Calculated properties

At the BLYP level, europium(II) tungstate (space group #88) shows a net moment of 7.00 μB per formula unit. According to DFT (PBE), PtNiSi₃ (space group #62) has a net moment of 0.00 μB per formula unit. At the MS2 level, SnSiMoO₆ (space group #146) (remark: another spin order may be lower) shows a net magnetic moment of 2.00 μB per formula unit. According to r²SCAN+rVV10, Ge₇IrTe₁₆ (space group #82) has a net moment per formula unit of 0.00 μB. At the r²SCAN+U level, perovskite NaCoF₃ shows a total magnetic moment of 0.00 μB/formula unit. According to r²SCAN+rVV10, cubic potassium hexabromotellurate (space group #225) has a magnetic moment of 0.00 μB/formula unit. According to DFT (PBEsol), SrV2O5 (space group Pmmn) has a total magnetic moment of 0.00 μB per formula unit. At the DFT (r2SCAN) level, YMnSi (space group #62) shows a magnetic moment of 0.00 μB per formula unit. According to DFT (r2SCAN), Ba4CeIr3O12 (space group C2/m) has a total magnetic moment per formula unit of 0.81 μB. According to DFT (PBEsol), CoNi2In (space group P4/mmm) (remark: another spin order may be lower) has a total magnetic moment per formula unit of 2.04 μB. At the DFT (r2SCAN) level, Nb3Bi (space group Pm-3n) shows a magnetic moment of 0.00 μB per formula unit. At the HSEsol level, vacancy-ordered double perovskite cesium hexabromoplatinate (space group #225) shows a net magnetic moment of 0.00 μB per formula unit. At the DFT (PBEsol) level, MoCo₂Pt (space group #119) shows a magnetic moment of 1.55 μB per formula unit. According to r²SCAN+rVV10, TaNbMoBAs (space group #63) has a total spin moment of 0.00 μB per formula unit. At the DFT (PBEsol) level, ReAgF₆ (space group #148) shows a total spin moment of 2.0 μB per formula unit. At the DFT (r2SCAN) level, Cu₂SnTe₃ (space group #44) shows a total magnetic moment of 0.00 μB per formula unit. At the DFT (r2SCAN) level, Rb2Pt3Te4 (space group R-3m) shows a magnetic moment of 0.00 μB per formula unit. According to DFT (PBEsol), RhPdZnBi (space group #63) has a magnetic moment of 0.00 μB/formula unit. At the r²SCAN+D4 level, Al₂Ti₃S₆Cl₆ (space group #162) shows a total magnetic moment of 0.00 μB per formula unit. According to DFT (PBEsol), Ca4CoCuAg2N2 (space group I4/mmm) (remark: another spin order may be lower) has a net moment of 1.09 μB per formula unit. According to r²SCAN+U, Mn2O3 (space group Pbca) has a magnetic moment per formula unit of 8.0 μB. According to hybrid DFT (HSE06), BaIrAsO6 (space group P312) (remark: another spin order may be lower) has a net moment per formula unit of 2.00 μB. According to DFT (r2SCAN), Rh₅GaB₂ (space group #71) has a magnetic moment of 0.00 μB/formula unit. At the DFT (r2SCAN) level, Mg₁₅ZnS₁₆ (space group #35) shows a net moment of 0.00 μB per formula unit.